Simulation summary

compound; symmetry; functional; highest figure of merit for piezoelectric energy harvesting [GPa]
SrAu₂GeS₄; I222, orthorhombic; r2SCAN+rVV10 and r2SCAN; 7.4